Crystal, Space group, Theory, Result
triclinic C40H28MnN2O6, P-1, r2SCAN+rVV10, μ_Mn 4.16 μB
KNa2HgF6, R3, r2SCAN, μ_Hg 0.28 μB